1. LaBaTe2 [P63/mmc, No. 194]: r²SCAN+rVV10 electron occupation of the 5p subshell per barium atom 6.0, mean energy of the filled barium 5p states measured from the Fermi level -14.70 eV, electron occupation of the 5d subshell per lanthanum atom 2.1, electron occupation of the 4f subshell per lanthanum atom 0.2, mean energy of the filled lanthanum 4f states measured from the Fermi level -2.48 eV, electron occupation of the 5s subshell per tellurium atom 1.7
2. Sn4Y3Ca3 [Amm2, No. 38]: DFT-r2SCAN electron occupation of the 4d subshell per yttrium atom 2.1, mean energy of the filled yttrium 4d states measured from the Fermi level -1.46 eV, electron occupation of the 5s subshell per tin atom 1.5, mean energy of the filled tin 5s states measured from the Fermi level -7.38 eV, electron occupation of the 5p subshell per tin atom 3.5, mean energy of the filled tin 5p states measured from the Fermi level -2.03 eV
3. Pd12SiBi3 [P4/mmm, No. 123]: DFT-r2SCAN electron occupation of the 4d subshell per palladium atom 9.3, mean energy of the filled palladium 4d states measured from the Fermi level -3.04 eV, electron occupation of the 3p subshell per silicon atom 2.5, mean energy of the filled silicon 3p states measured from the Fermi level -4.88 eV, electron occupation of the 6s subshell per bismuth atom 1.7, mean energy of the filled bismuth 6s states measured from the Fermi level -11.50 eV
4. Cd2Cs3GeBr9 [P-3m1, No. 164]: r²SCAN+rVV10 electron occupation of the 4p subshell per germanium atom 1.6, electron occupation of the 4p subshell per bromine atom 5.6, Br 4p-band center vs. VBM (occupied states) -2.13 eV
5. NiK6Si2O8 [P-1, No. 2]: r²SCAN+U electron occupation of the 3p subshell per potassium atom 6.0, K 3p-band center vs. VBM (occupied states) -12.69 eV, electron occupation of the 3d subshell per nickel atom 8.5, Ni 3d-band center vs. VBM (occupied states) -1.23 eV, electron occupation of the 3p subshell per silicon atom 0.9, Si 3p-band center vs. VBM (occupied states) -3.87 eV
6. SnCuY [P63/mmc, No. 194]: DFT-r2SCAN electron occupation of the 4d subshell per yttrium atom 2.1, mean energy of the filled yttrium 4d states measured from the Fermi level -2.43 eV, electron occupation of the 3d subshell per copper atom 9.7, mean energy of the filled copper 3d states measured from the Fermi level -3.26 eV, electron occupation of the 5s subshell per tin atom 1.4, mean energy of the filled tin 5s states measured from the Fermi level -8.02 eV
7. InSbTe3 [P21/m, No. 11]: r²SCAN+rVV10 electron occupation of the 5s subshell per indium atom 1.2, mean energy of the filled indium 5s states measured from the Fermi level -5.89 eV, electron occupation of the 5p subshell per indium atom 1.8, electron occupation of the 5s subshell per antimony atom 1.9, mean energy of the filled antimony 5s states measured from the Fermi level -8.95 eV, electron occupation of the 5p subshell per antimony atom 2.7
8. IrFeY2Si2 [P-4m2, No. 115]: DFT-r2SCAN electron occupation of the 4d subshell per yttrium atom 2.1, mean energy of the filled yttrium 4d states measured from the Fermi level -2.24 eV, electron occupation of the 3d subshell per iron atom 7.0, mean energy of the filled iron 3d states measured from the Fermi level -1.56 eV, electron occupation of the 5d subshell per iridium atom 8.1, mean energy of the filled iridium 5d states measured from the Fermi level -3.67 eV
9. AlGaZnO4 [Imma, No. 74]: DFT-r2SCAN electron occupation of the 3p subshell per aluminum atom 0.6, Al 3p-band center vs. VBM (occupied states) -3.50 eV, electron occupation of the 2p subshell per oxygen atom 5.1, O 2p-band center vs. VBM (occupied states) -2.56 eV
10. C18H4F10O6 [Aea2, No. 41]: r²SCAN+rVV10 electron occupation of the 2p subshell per carbon atom 2.3, C 2p-band center vs. VBM (occupied states) -5.48 eV, electron occupation of the 1s subshell per hydrogen atom 0.6, H 1s-band center vs. VBM (occupied states) -5.29 eV, electron occupation of the 2p subshell per oxygen atom 4.4, O 2p-band center vs. VBM (occupied states) -4.21 eV
11. Cd2AgKCl6 [C2/c, No. 15]: r²SCAN+rVV10 electron occupation of the 3p subshell per potassium atom 6.0, K 3p-band center vs. VBM (occupied states) -11.90 eV, electron occupation of the 4d subshell per silver atom 9.9, Ag 4d-band center vs. VBM (occupied states) -1.63 eV, electron occupation of the 4d subshell per cadmium atom 10, Cd 4d-band center vs. VBM (occupied states) -7.60 eV
12. SrNiCr2O8 [R-3]: r²SCAN+U electron occupation of the 3d subshell per nickel atom 8.1, Ni 3d-band center vs. VBM (occupied states) -2.35 eV, electron occupation of the 3d subshell per chromium atom 3.9, Cr 3d-band center vs. VBM (occupied states) -4.00 eV, electron occupation of the 2p subshell per oxygen atom 4.8, O 2p-band center vs. VBM (occupied states) -2.55 eV
13. C3H5N5O3Zn [Cc, No. 9]: r²SCAN+rVV10 electron occupation of the 2p subshell per nitrogen atom 4.0, N 2p-band center vs. VBM (occupied states) -4.75 eV, electron occupation of the 1s subshell per hydrogen atom 0.4, H 1s-band center vs. VBM (occupied states) -6.91 eV
14. KCs2Sb2Cl9 [P-3m1, No. 164]: r²SCAN+rVV10 electron occupation of the 5p subshell per cesium atom 6.0, Cs 5p-band center vs. VBM (occupied states) -7.71 eV, electron occupation of the 3p subshell per potassium atom 6.0, K 3p-band center vs. VBM (occupied states) -13.87 eV, electron occupation of the 5s subshell per antimony atom 1.9, Sb 5s-band center vs. VBM (occupied states) -7.73 eV
15. C5H2BrI2N [Pnma, No. 62]: r²SCAN+rVV10 electron occupation of the 5p subshell per iodine atom 4.8, I 5p-band center vs. VBM (occupied states) -1.55 eV, electron occupation of the 4p subshell per bromine atom 5.0, Br 4p-band center vs. VBM (occupied states) -2.55 eV
16. barium germanate [P-1, No. 2]: DFT-r2SCAN electron occupation of the 2p subshell per oxygen atom 5.2, O 2p-band center vs. VBM (occupied states) -1.69 eV
17. C10H15NO [P21, No. 4]: r²SCAN+rVV10 electron occupation of the 2p subshell per carbon atom 2.9, C 2p-band center vs. VBM (occupied states) -4.70 eV, electron occupation of the 1s subshell per hydrogen atom 0.7, H 1s-band center vs. VBM (occupied states) -5.38 eV, electron occupation of the 2p subshell per oxygen atom 4.7, O 2p-band center vs. VBM (occupied states) -3.45 eV
18. Sc4SnGeC2 [P-6m2]: DFT-r2SCAN electron occupation of the 4p subshell per germanium atom 3.0, mean energy of the filled germanium 4p states measured from the Fermi level -2.06 eV, electron occupation of the 2p subshell per carbon atom 3.5, mean energy of the filled carbon 2p states measured from the Fermi level -2.04 eV
19. Li6Mn2O7 [P-1]: r²SCAN+U electron occupation of the 3d subshell per manganese atom 4.8, Mn 3d-band center vs. VBM (occupied states) -3.65 eV, electron occupation of the 2p subshell per oxygen atom 5.2, O 2p-band center vs. VBM (occupied states) -2.26 eV
20. In2Au8Pd [C2/m, No. 12]: DFT-r2SCAN electron occupation of the 4d subshell per palladium atom 9.5, mean energy of the filled palladium 4d states measured from the Fermi level -2.17 eV, electron occupation of the 5d subshell per gold atom 9.7, mean energy of the filled gold 5d states measured from the Fermi level -4.57 eV, electron occupation of the 5s subshell per indium atom 1.3, mean energy of the filled indium 5s states measured from the Fermi level -6.20 eV
21. Sn3Pt2PdY2La [Amm2, No. 38]: DFT-r2SCAN electron occupation of the 5d subshell per lanthanum atom 2.3, mean energy of the filled lanthanum 5d states measured from the Fermi level -2.78 eV, electron occupation of the 4f subshell per lanthanum atom 0.2, mean energy of the filled lanthanum 4f states measured from the Fermi level -2.20 eV, electron occupation of the 4d subshell per yttrium atom 2.0, mean energy of the filled yttrium 4d states measured from the Fermi level -2.75 eV
22. Zr3PbCs2O8 [R3m, No. 160]: DFT-r2SCAN electron occupation of the 5p subshell per cesium atom 5.9, Cs 5p-band center vs. VBM (occupied states) -7.06 eV, electron occupation of the 6s subshell per lead atom 1.7, Pb 6s-band center vs. VBM (occupied states) -5.56 eV, electron occupation of the 6p subshell per lead atom 1.2, Pb 6p-band center vs. VBM (occupied states) -2.02 eV
23. CoHf4C2 [Cmcm, No. 63]: DFT-r2SCAN electron occupation of the 5d subshell per hafnium atom 2.9, mean energy of the filled hafnium 5d states measured from the Fermi level -2.45 eV, electron occupation of the 3d subshell per cobalt atom 7.8, mean energy of the filled cobalt 3d states measured from the Fermi level -1.89 eV, electron occupation of the 2p subshell per carbon atom 3.4, mean energy of the filled carbon 2p states measured from the Fermi level -3.05 eV
24. AuGe4Te5 [I4/mmm, No. 139]: r²SCAN+rVV10 electron occupation of the 5d subshell per gold atom 9.7, mean energy of the filled gold 5d states measured from the Fermi level -4.29 eV, electron occupation of the 4s subshell per germanium atom 1.8, mean energy of the filled germanium 4s states measured from the Fermi level -7.67 eV, electron occupation of the 4p subshell per germanium atom 2.3, electron occupation of the 5s subshell per tellurium atom 1.8
25. RuLa4Ge3 [Pmm2, No. 25]: DFT-r2SCAN electron occupation of the 5d subshell per lanthanum atom 2.1, mean energy of the filled lanthanum 5d states measured from the Fermi level -1.92 eV, electron occupation of the 4f subshell per lanthanum atom 0.2, mean energy of the filled lanthanum 4f states measured from the Fermi level -1.53 eV, electron occupation of the 4d subshell per ruthenium atom 7.4, mean energy of the filled ruthenium 4d states measured from the Fermi level -2.05 eV
26. NpAgCsCl6 [Imma, No. 74]: r²SCAN+U electron occupation of the 5p subshell per cesium atom 6.0, Cs 5p-band center vs. VBM (occupied states) -7.32 eV, electron occupation of the 4d subshell per silver atom 9.9, Ag 4d-band center vs. VBM (occupied states) -1.76 eV, electron occupation of the 6d subshell per neptunium atom 2.1, electron occupation of the 5f subshell per neptunium atom 3.8
27. Sn3V4Zr2C3 [C2/c, No. 15]: DFT-r2SCAN electron occupation of the 4d subshell per zirconium atom 3.1, electron occupation of the 3d subshell per vanadium atom 3.9, mean energy of the filled vanadium 3d states measured from the Fermi level -2.25 eV, electron occupation of the 5s subshell per tin atom 1.4, mean energy of the filled tin 5s states measured from the Fermi level -7.89 eV, electron occupation of the 5p subshell per tin atom 2.8
28. SrPtAuBi2 [P21/m]: r²SCAN+rVV10 electron occupation of the 6p subshell per bismuth atom 3.6, mean energy of the filled bismuth 6p states measured from the Fermi level -3.31 eV
29. NpGdO4 [P4/mmm, No. 123]: r²SCAN+U electron occupation of the 5f subshell per neptunium atom 3.5, Np 5f-band center vs. VBM (occupied states) -1.51 eV, electron occupation of the 2p subshell per oxygen atom 4.7, O 2p-band center vs. VBM (occupied states) -2.75 eV
30. NpCsF8 [P4/nmm, No. 129]: DFT-r2SCAN electron occupation of the 2p subshell per fluorine atom 5.3, F 2p-band center vs. VBM (occupied states) -1.48 eV
31. ZnSnSbP [Cc]: r²SCAN+rVV10 electron occupation of the 3d subshell per zinc atom 10, Zn 3d-band center vs. VBM (occupied states) -7.30 eV, electron occupation of the 5s subshell per tin atom 1.3, Sn 5s-band center vs. VBM (occupied states) -8.34 eV, electron occupation of the 5p subshell per tin atom 2.3, electron occupation of the 5s subshell per antimony atom 1.7
32. CoVSrAs2 [I-4m2, No. 119]: DFT-r2SCAN electron occupation of the 4p subshell per arsenic atom 4.2, mean energy of the filled arsenic 4p states measured from the Fermi level -3.47 eV